[r2SCAN] orthorhombic In6La5Ca (Cmmm): resistivity times mean free path along worst axis = 34.7 ×10⁻¹⁶ Ω m²
[r2SCAN] monoclinic CuRh2La2 (C2/c): resistivity times mean free path along worst axis = 23.8 ×10⁻¹⁶ Ω m²
[r2SCAN] TaNb4V (P4/mmm): resistivity times mean free path along worst axis = 12.6 ×10⁻¹⁶ Ω m²
[r2SCAN] tetragonal Au2SrGe2 (P4/nmm): resistivity times mean free path along worst axis = 25.1 ×10⁻¹⁶ Ω m²
[r2SCAN] orthorhombic Zn10YSr (Pmmm): resistivity times mean free path along worst axis = 18.0 ×10⁻¹⁶ Ω m²
[r2SCAN] monoclinic Ga5Mg (Cm): resistivity times mean free path along worst axis = 8.82 ×10⁻¹⁶ Ω m²
[r2SCAN] monoclinic Ge2SbO6 (C2/c): resistivity times mean free path along worst axis = 164 ×10⁻¹⁶ Ω m²
[r2SCAN] IrSe2 (C2/m): resistivity times mean free path along worst axis = 94.1 ×10⁻¹⁶ Ω m²
[r2SCAN] ZrPdAl5 (P4/mmm): resistivity times mean free path along worst axis = 29.1 ×10⁻¹⁶ Ω m²
[r2SCAN] orthorhombic Ta2BC (Cmcm): resistivity times mean free path along worst axis = 13.0 ×10⁻¹⁶ Ω m²
[r2SCAN] trigonal Al2V3TiC2 (P3m1): resistivity times mean free path along worst axis = 41.6 ×10⁻¹⁶ Ω m²
[r2SCAN] orthorhombic Au13Pd3 (Amm2): resistivity times mean free path along worst axis = 12.3 ×10⁻¹⁶ Ω m²